DFT results

Sr<sub>2</sub>Y<sub>2</sub>O<sub>5</sub> [P-3m1, #164] by DFT (r2SCAN) => net magnetization 0.00 μB/atom
ordered Sr<sub>0.5</sub>Ca<sub>0.5</sub>F<sub>2</sub> [P4/mmm, #123], (001)-plane biaxial strain: -3% by DFT-PBEsol => electron band mass 0.59 mₑ
Cu<sub>2</sub>ZnSiTe<sub>2</sub>S<sub>2</sub> [C2, #5], T/K = 600 by DFT (r2SCAN) => κ<sub>L</sub> ∥ a (within one 100 nm grain) 1.6 W/mK, lattice contribution to the thermal conductivity along b within one grain of size 100 nm 1.6 W/mK, lattice thermal conductivity along the c axis within a single 100 nm grain 1.6 W/mK
Ba2Sr2As2O [I4/mmm] by r2SCAN+rVV10 => u<sub>rms</sub> of Ba along c at 298 K 0.104 Å, 298 K rms displacement ⟨u_⊥c²⟩^(1/2) of barium atoms 0.121 Å, u<sub>rms</sub> of Sr along c at 298 K 0.120 Å, 298 K rms displacement ⟨u_⊥c²⟩^(1/2) of strontium atoms 0.094 Å, u<sub>rms</sub> of As along c at 298 K 0.092 Å, 298 K rms displacement ⟨u_⊥c²⟩^(1/2) of arsenic atoms 0.104 Å
Sr2FeF7 [P21/c], at 300 K by r2SCAN+U => phonon frequency at which cumulative κ<sub>lat</sub> reaches 50% of the total 48 cm^-1, phonon frequency at which cumulative κ<sub>lat</sub> reaches 90% of the total 131 cm^-1
KCuAsCl<sub>6</sub> [C2, #5] by r2SCAN+rVV10 => electron eff. mass (14° off the (100) normal) 5.6 mₑ, m<sub>e</sub>* at 14° from c 9.4 mₑ, effective electron mass in the b direction 18 mₑ
AgSnO(AsO4) [C2/c], As 3d core level, reference: arsenic, in space group 166 by DFT (r2SCAN) => BE relative to the VBM 43.41 eV, XPS binding energy shift 1.71 eV, ΔBE (initial-state contribution) 0.39 eV, screening contribution to ΔE<sub>B</sub> 1.32 eV
W [Im-3m, #229], migration of the Ga<sub>W</sub>–Va<sub>W</sub> pair, bcc by DFT (r2SCAN) => 3D migration energy barrier E<sub>m</sub> 2.22 eV, highest transition-state energy among solute hops 0.29 eV, diffusivity activation energy E<sub>A</sub> 5.45 eV, vacancy formation energy (E<sub>vf</sub>) 3.67 eV, E<sub>b</sub> (solute–vacancy, positive = attractive) 0.44 eV